Computed values

r²SCAN predicts that Ba4Y2Cu5FeO14 in Cmmm has an E_above_hull of 21 meV/atom, an atomization energy per atom of 5.23 eV per atom, a total DOS at the Fermi energy of 0.14 per eV per atom, an unenhanced Sommerfeld coefficient γ of 8.6 mJ/(mol K²) and a calculated density of 6.36 g/cm³.
r²SCAN predicts that HfMg5 in P4/mmm has an E_above_hull of 52 meV/atom, an atomization energy per atom of 2.44 eV per atom, a total DOS at the Fermi energy of 0.41 per eV per atom, an unenhanced Sommerfeld coefficient γ of 5.76 mJ/(mol K²), a calculated density of 3.77 g/cm³ and an E_form (SOC) of 0.050 eV per atom.
r²SCAN predicts that TmRu4B4 in I41/acd has an E_above_hull of 0.0 meV/atom, a total DOS at the Fermi energy of 0.77 per eV per atom, an unenhanced Sommerfeld coefficient γ of 16.38 mJ/(mol K²) and a calculated density of 9.96 g/cm³.
r²SCAN gives Y4Co2In5 in P2/m an E_above_hull of 70 meV/atom, an atomization energy per atom of 3.89 eV per atom, a total DOS at the Fermi energy of 0.52 per eV per atom, an unenhanced Sommerfeld coefficient γ of 13.5 mJ/(mol K²) and a calculated density of 6.71 g/cm³.
r²SCAN gives Ni6WTi in P-6m2 an E_above_hull of 23 meV/atom, an atomization energy per atom of 5.32 eV per atom, a total DOS at the Fermi energy of 0.40 per eV per atom, an unenhanced Sommerfeld coefficient γ of 7.52 mJ/(mol K²), a calculated density of 10.54 g/cm³ and an E_form (SOC) of -0.242 eV per atom.
r²SCAN gives Sr5Zn2Sn in I4/mcm an E_above_hull of 19 meV/atom, an atomization energy per atom of 2.26 eV per atom, a total DOS at the Fermi energy of 0.74 per eV per atom, an unenhanced Sommerfeld coefficient γ of 14.00 mJ/(mol K²), a calculated density of 3.95 g/cm³ and an E_form (SOC) of -0.364 eV per atom.
r²SCAN predicts that CoNbP2 in Pnma has an E_above_hull of 30 meV/atom, an atomization energy per atom of 5.26 eV per atom, a total DOS at the Fermi energy of 0.47 per eV per atom, an unenhanced Sommerfeld coefficient γ of 4.44 mJ/(mol K²) and a calculated density of 6.58 g/cm³.
r²SCAN gives AgCu4Sr in F-43m an E_above_hull of 107 meV/atom, an atomization energy per atom of 3.37 eV per atom, a total DOS at the Fermi energy of 0.53 per eV per atom, an unenhanced Sommerfeld coefficient γ of 7.50 mJ/(mol K²) and a calculated density of 7.78 g/cm³.
r²SCAN predicts that Al8ZnPd2 in C2/m has an E_above_hull of 54 meV/atom, an atomization energy per atom of 3.81 eV per atom, a total DOS at the Fermi energy of 0.21 per eV per atom, an unenhanced Sommerfeld coefficient γ of 5.4 mJ/(mol K²) and a calculated density of 4.73 g/cm³.
r²SCAN gives Pd2Ni5Fe4 in C2/m an E_above_hull of 102 meV/atom, an atomization energy per atom of 4.58 eV per atom, a total DOS at the Fermi energy of 0.74 per eV per atom, an unenhanced Sommerfeld coefficient γ of 19.1 mJ/(mol K²) and a calculated density of 9.16 g/cm³.
r²SCAN predicts that InAuMg6 in P-6m2 has an E_above_hull of 48 meV/atom, an atomization energy per atom of 2.24 eV per atom, a total DOS at the Fermi energy of 0.30 per eV per atom, an unenhanced Sommerfeld coefficient γ of 5.68 mJ/(mol K²), a calculated density of 4.67 g/cm³ and an E_form (SOC) of -0.232 eV per atom.
r2SCAN+rVV10 predicts that Ag2Sr3As4 in C2/m has an E_above_hull of 79 meV/atom, an atomization energy per atom of 3.56 eV per atom, a total DOS at the Fermi energy of 0.11 per eV per atom, an unenhanced Sommerfeld coefficient γ of 2.34 mJ/(mol K²) and a calculated density of 5.74 g/cm³.